First-principles data

formula & symmetry & system & method & remark & result \\
\hline
MgZr2Cu & P4mm & - & r2SCAN & - & G-modulus 43.2 GPa; Young's modulus 109 GPa; Poisson's ratio ν 0.26; mass density 5.63 g cm⁻³; inverse volume compressibility 76.9 GPa; elastic anisotropy (universal index) 0.31 \\
AcNp2F11 & Ibam & - & r2SCAN+U & - & net magnetic moment μ 0.0 Bohr magnetons per atom \\
cubic BaSr2Ca & Fm-3m & (100) surface plane, top layer a half layer of Sr, then BaCa & r2SCAN & - & specific surface energy 0.5 J/m^2 \\
BiMoS & C2/m & - & r2SCAN+rVV10 & - & G-modulus 37.9 GPa; Young's modulus 94.3 GPa; Poisson's ratio ν 0.24; mass density 8.51 g cm⁻³; inverse volume compressibility 55.3 GPa; elastic anisotropy (universal index) 1.6 \\
cubic CaIn & Pm-3m & - & r2SCAN & - & EPC constant λ 0.56; relative contribution of the three lowest phonon branches to λ 86 %; SC transition temperature (Tc) 0.74 K; anisotropic Tc 0.77 K; superconducting transition temperature from the McMillan formula 0.88 K; Allen-Dynes superconducting critical temperature 0.90 K \\
monoclinic Na4MgGe2S6 & C2 & - & r2SCAN & - & Vzz at the Mg nucleus -0.173 ×10²¹ V/m²; Mg-site field-gradient asymmetry parameter 0.12; absolute value of eQV_zz/h at the magnesium nucleus 0.833 MHz; frequency of the uppermost Mg NQR line 0.249 MHz; Vzz at the Ge nucleus -6.07 ×10²¹ V/m²; Ge-site field-gradient asymmetry parameter 0.11 \\
orthorhombic TlCuThSe3 & Cmcm & - & r2SCAN+rVV10 & - & Vzz at the Th nucleus 7.22 ×10²¹ V/m²; Th-site field-gradient asymmetry parameter 0.92; absolute value of eQV_zz/h at the thorium nucleus 543 MHz; frequency of the uppermost Th NQR line 145 MHz \\
monoclinic Fe6OF11 & Cm & - & HSE06 & - & calculated energy band gap 2.0 eV \\
GdNi2Al3 & P6/mmm & (10-11) surface & r2SCAN & - & specific surface energy 1.9 J/m^2 \\
orthorhombic ScCoIr2B2 & Cccm & +2% biaxial strain in the (010) plane, other dimensions held & r2SCAN & - & softest optical mode frequency at q = 0 (negative if unstable) 14.96 cm^-1 \\
tetragonal NbMnIr2 & P4/mmm & - & r2SCAN & - & absolute value of eQV_zz/h at the manganese nucleus 6.26 MHz; frequency of the uppermost Mn NQR line 1.88 MHz \\
orthorhombic TmRh4B4 & Ccce & - & r2SCAN & - & enthalpy of formation -0.6 eV per atom \\
orthorhombic KSrBi & Pnma & temperature: 300 & r2SCAN+rVV10 & - & r2SCAN BTE lattice thermal conductivity along c at room temperature 1.03 W/mK \\
hexagonal Ti(10-10)/zircon-type ZrSiO4(110) interface & - & - & r2SCAN+rVV10 with HSE06 band edges & this method failed a lab check: a barrier's change between two metals on one substrate & n-SBH 1.43 eV; p-SBH 5.06 eV \\
orthorhombic Al2NP & Pmc21 & - & r2SCAN & - & electron effective mass m* 0.26 m_e \\
EuVO2(SeO3)2 & P-1 & - & r2SCAN & - & number of 5d electrons per europium atom in filled states 1.1; occupied Eu 5d band centre relative to the VBM -3.34 eV; number of 4f electrons per europium atom in filled states 6.2; occupied Eu 4f band centre relative to the VBM -1.06 eV; number of 3d electrons per vanadium atom in filled states 2.9; occupied V 3d band centre relative to the VBM -3.26 eV \\